Simulation summary

PdGeIrO6 (space group P-31c) by DFT-HSE06 => theoretical band gap in one spin channel 0.96 eV